Calculated properties

According to MACE-MPA-0 (machine-learned potential), InGaAs2 [Cm] has a volume of the conventional unit cell of 214.6 Å³ and a number of atoms in the cell of 8.

At the LDA level, GaAlSb₂ [R3m] shows a volume of the conventional unit cell (hexagonal axes) of 336.9 Å³ and a number of formula units Z of 3.

According to PBEsol, Pd₂CdZn [P4/mmm] has a volume of the conventional unit cell of 60.28 Å³, a number of formula units Z of 1 and a volume per atom of 15.07 Å³.

According to r2SCAN+rVV10, ordered Rb₂Se₀.₅S₀.₅ [R3̄m] has a volume of the conventional unit cell (hexagonal axes, 18 atoms) of 723.8 Å³.

According to r²SCAN, Ca3InN [Pm-3m] has a volume of the conventional unit cell (Z = 1) of 119.5 Å³ and a volume per atom of 23.90 Å³.

According to r²SCAN, Sc₂HfNiCu₂Al₃ [Imm2] has a volume of the conventional unit cell (Z = 4) of 578.6 Å³.

At the r2SCAN+rVV10 level, CdSn₅Sb₂ [I4̄2m] shows a volume of the conventional unit cell of 562.6 Å³ and a number of atoms in the cell of 16.

According to HSE06, Ta₅WRu₆ [Immm] has a volume of the conventional unit cell (Z = 2) of 371.0 Å³.

According to r²SCAN, NbTaCo3Ir [R3m] has a volume of the conventional unit cell (hexagonal axes, Z = 3) of 247.2 Å³.

According to GAM, Pt5Pb [Cmmm] has a volume of the conventional unit cell of 206.0 Å³, a number of atoms in the cell of 12 and a volume per atom of 17.16 Å³.

At the r²SCAN level, ScPt2In7 [I4/mmm] shows a volume of the conventional unit cell (Z = 2) of 442.8 Å³.

According to r²SCAN, Zr2GeTe [R3m] has a volume of the conventional unit cell (hexagonal axes, 12 atoms) of 272.0 Å³.